Q: What does DFT (r2SCAN) give for hexagonal GePdTi in #189?
A: The absorptive part of the interband relative permittivity at 3 eV is 13 and the absorptive part of the interband relative permittivity at 5 eV is 8.7.

Q: What does DFT (r2SCAN) give for rhombohedral Ce2H4P in #166?
A: The mean atomic volume is 13.4 Å³/atom.

Q: What does DFT (r2SCAN) give for monoclinic BiRuSe in #14?
A: The phonon contribution to the Helmholtz free energy (T = 50 K) is 30 meV atom⁻¹, the phonon contribution to the Helmholtz free energy (T = 100 K) is 26 meV atom⁻¹, the phonon contribution to the Helmholtz free energy (T = 200 K) is 7 meV atom⁻¹, the phonon contribution to the Helmholtz free energy (T = 298 K) is -23 meV atom⁻¹, the phonon contribution to the Helmholtz free energy (T = 600 K) is -157 meV atom⁻¹ and the phonon contribution to the Helmholtz free energy (T = 1000 K) is -396 meV atom⁻¹.

Task: estimate the r²SCAN+rVV10 result for Ag2SnTeS2 in Imm2.
Answer: formation energy per atom -0.23 eV/atom

Task: estimate the DFT (r2SCAN) result for cubic BaCa in #227.
Answer: occupation n_5p per Ba atom 6.0 and mean energy of the filled barium 5p states measured from the Fermi level -14.61 eV

Q: What does HSE06+SOC give for holes in beta-Ge3N4 in P63/m?
A: The thermopower S with 1e+18 carriers/cm³ at 900 K is 801 uV/K, the thermopower S with 1e+19 carriers/cm³ at 900 K is 602 uV/K, the thermopower S with 1e+20 carriers/cm³ at 900 K is 404 uV/K and the thermopower S with 1e+21 carriers/cm³ at 900 K is 204 uV/K.

Q: What does DFT (r2SCAN) give for monoclinic AgIn6Sr2 in #12?
A: The absorptive part of the interband relative permittivity at 0.5 eV is 77, the absorptive part of the interband relative permittivity at 0.75 eV is 57, the absorptive part of the interband relative permittivity at 1 eV is 40, the absorptive part of the interband relative permittivity at 1.25 eV is 35, the absorptive part of the interband relative permittivity at 1.5 eV is 31 and the absorptive part of the interband relative permittivity at 2 eV is 19.

Q: What does DFT (r2SCAN) give for orthorhombic La4N2P in #63?
A: The electric field gradient (EFG) V_zz at phosphorus nuclei is -1.89 ×10²¹ V/m², the electric field gradient (EFG) V_zz at nitrogen nuclei is -1.51 ×10²¹ V/m², the magnitude of the N quadrupole coupling constant is 0.747 MHz and the highest-frequency N NQR line is 0.570 MHz.

Q: What does r²SCAN+rVV10 give for NH4(HF)4F in I41/a?
A: The average vibrational frequency of the nitrogen atoms is 644 cm^-1, the average vibrational frequency of the hydrogen atoms is 1670 cm^-1 and the average vibrational frequency of the fluorine atoms is 228 cm^-1.

Task: estimate the r²SCAN+rVV10 result for Au(111) (Fm-3m) deposited on SrSb2O6(10-11) (P-31m).
Answer: minimum interfacial distance 2.24 angstrom and interface dipole potential step ΔV -0.263 eV

Task: estimate the r²SCAN+rVV10 result for glassy Ge–Si–Te–Se (16 at.% Ge, 44 at.% Si, 14 at.% Te and 26 at.% Se) (remark: a learned potential made the glass; this method failed its lab check; its conductivities tend to be low).
Answer: thermal conductivity (Allen-Feldman, 300 K) 0.203 W/m·K and heat diffusivity at 300 K 0.146 mm²/s

Task: estimate the DFT (r2SCAN) result for Cu2AlBS4 in I-4.
Answer: occupation n_3d per Cu atom 9.8, centre of gravity of the occupied Cu 3d states with respect to the top of the valence band -1.81 eV, occupation n_3p per Al atom 1.7, occupation n_2p per B atom 2.3, occupation n_3p per S atom 4.7 and centre of gravity of the occupied S 3p states with respect to the top of the valence band -4.45 eV

Q: What does DFT (r2SCAN) give for the (001) surface of La2GeS in I41/amd?
A: The surface energy γ is 0.64 J/m2.

Q: What does DFT (r2SCAN) give for trigonal Au4In2Sn3Zn in #156?
A: The volume-normalized absorption cross section of a small nanosphere in water (400–700 nm) is 9.9 μm²/μm³ and the volume-normalized absorption cross section of a small nanosphere in water (700–1350 nm) is 2.5 μm²/μm³.

Q: What does r²SCAN+U give for VO2 in C2/m?
A: The average net Bader charge per V atom is 2.22 e and the average net Bader charge per O atom is -1.11 e.

Task: estimate the DFT (r2SCAN) result for monoclinic Ca2Na3O6Tc in #12.
Answer: occupation n_4d per Tc atom 4.6, centre of gravity of the occupied Tc 4d states with respect to the top of the valence band -4.21 eV, occupation n_2p per O atom 5.2 and centre of gravity of the occupied O 2p states with respect to the top of the valence band -3.13 eV